Calculated properties

With r2SCAN+SOC, we obtain for ZnAlC (F-43m) a unit cell volume (12 atoms) of 145.7 Å³.

With r2SCAN+U, we obtain for Ni2AlSbO6 (R3) a unit cell volume (hexagonal axes, 30 atoms) of 299.1 Å³ and a volume per atom of 9.970 Å³.

Calculations on NbIrTiAl (F-43m) with HSE06 (remark: not the ground state) yield a unit-cell volume of 249.5 Å³ and a number of formula units Z of 4.

Calculations on CdTe (P4/nbm) with PBE yield a cell volume of 667.4 Å³ and a number of atoms in the cell of 16.

With PBEsol, we obtain for Rb2PbBrI3 (Immm) a cell volume V of 663.6 Å³, a number of formula units Z of 2 and a volume per atom of 47.40 Å³.

With r2SCAN, we obtain for Hf12Sn3IrO32 (C2) a unit cell volume of 1163 Å³ and a number of atoms in the cell of 96.

With HSE06, we obtain for Au2InSnSb2 (R3m) a cell volume (hexagonal axes, Z = 3) of 458.8 Å³.

With LDA, we obtain for K2AlTlI6 (R3) a unit-cell volume (hexagonal axes) of 1155 Å³ and a number of atoms in the cell of 30.

Calculations on GaB3P4 (Cm) with GAM yield a cell volume V (16 atoms) of 217.6 Å³ and a volume per atom of 13.60 Å³.

Calculations on monoclinic GaAlO3 with LDA yield a unit cell volume of 192.9 Å³ and a number of atoms in the cell of 20.

Calculations on BaSrZn2Si2 (P-3m1) with PET-OMat-S (machine-learned potential) yield a unit-cell volume of 154.8 Å³ and a number of formula units Z of 1.

Calculations on Bi2AsN (P4/mmm) with PBEsol yield a unit-cell volume of 86.68 Å³ and a number of atoms in the cell of 4.

Calculations on Ti6AgSb2 (P-62m) with r2SCAN yield a conventional cell volume of 165.3 Å³ and a number of atoms in the cell of 9.

With optB88-vdW, we obtain for In5AlP4Sb2 (P3m1) a unit-cell volume (Z = 1) of 340.9 Å³.

Calculations on ordered Ta0.4Nb0.6 (Fmmm) with r2SCAN yield a volume of the unit cell of 360.8 Å³, a number of atoms in the cell of 20 and a volume per atom of 18.04 Å³.

Calculations on ZrTaSnTe6 (P3m1) with rVV10 yield a unit cell volume of 280.0 Å³, a number of atoms in the cell of 9 and a volume per atom of 31.11 Å³.

Calculations on Sn4C9Si3 (P3m1) with PBEsol yield a unit cell volume (Z = 1) of 205.7 Å³ and a volume per atom of 12.86 Å³.

Calculations on ordered Hg0.25Zn0.75Te (R3m) with PBEsol yield a unit cell volume (hexagonal axes) of 707.5 Å³ and a number of atoms in the cell of 24.

With r2SCAN+U, we obtain for Nd4Ni3MnO12 (P-1) a cell volume of 225.8 Å³ and a number of formula units Z of 1.

With r2SCAN, we obtain for TiW7 (R-3m) a conventional cell volume (hexagonal axes, 48 atoms) of 760.3 Å³.

Calculations on Cs2HgO2 (I4/mmm) with r2SCAN yield a conventional cell volume of 284.1 Å³ and a number of formula units Z of 2.

Calculations on Y2Cu2Ga (Cmmm) with r2SCAN yield a unit-cell volume of 198.7 Å³, a number of atoms in the cell of 10 and a volume per atom of 19.87 Å³.

With optB88-vdW, we obtain for RuCo (R-3m) (remark: not the ground state) a unit cell volume (hexagonal axes, Z = 3) of 74.62 Å³.

Calculations on Na2Ba6Cr2Ru2O17 (P63/mmc) with r2SCAN yield a unit cell volume (Z = 2) of 874.1 Å³.

Calculations on Fe5Si3 (P63/mcm) with PBE yield a unit cell volume of 181.8 Å³ and a number of formula units Z of 2.

Calculations on naphthalene (C10H8) with r2SCAN+D3(BJ)-ATM yield a unit cell volume (36 atoms) of 335.0 Å³.

Calculations on 1T-SnS2 with LDA yield a unit cell volume of 64.81 Å³, a number of formula units Z of 1 and a volume per atom of 21.61 Å³.

With HSE06, we obtain for GaPSe2S2 (P21/c) a volume of the conventional unit cell (24 atoms) of 691.2 Å³.

With r2SCAN, we obtain for Ca2ZrO3 (Immm) a volume of the conventional unit cell of 154.0 Å³, a number of atoms in the cell of 12 and a volume per atom of 12.83 Å³.

Calculations on Mo2P3 (P63/mmc) with r2SCAN yield a volume of the conventional unit cell (10 atoms) of 157.5 Å³.

Calculations on Cs2Hf9N12 (C2/m) with r2SCAN yield a unit cell volume (Z = 2) of 686.3 Å³.

With r2SCAN, we obtain for Ba3(BO3)As (P63/mmc) a cell volume V of 369.0 Å³, a number of formula units Z of 2 and a volume per atom of 23.06 Å³.